crystal & space group & method & C$_{44}$ [GPa] & Poisson's ratio from the Hill-averaged bulk and shear moduli & longitudinal wave speed c$_L$ in a polycrystal [km s⁻¹] & transverse sound velocity v$_t$ of the polycrystalline aggregate [km s⁻¹] & Debye temperature Θ$_D$ from the average sound velocity [K] \\
\hline
Al$_4$Ru$_5$W & P4/mmm & PET-OMAD-S (machine-learned potential) & 127.2 & 0.295 & 6.055 & 3.263 & 455.8 \\
BiSc$_4$Sb$_3$S$_4$ & I4mm & PET-OMat-S (machine-learned potential) & 24.09 & 0.248 & 4.458 & 2.579 & 299.2 \\
ZnPbTe$_2$ & P4/mmm & MACE-MPA-0 (machine-learned potential) & 12.91 & 0.311 & 2.957 & 1.550 & 165.2 \\
RhPdSrGe$_2$ & I$\bar{4}$m2 & PET-OMat-S (machine-learned potential) & 46.45 & 0.323 & 3.819 & 1.954 & 240.5 \\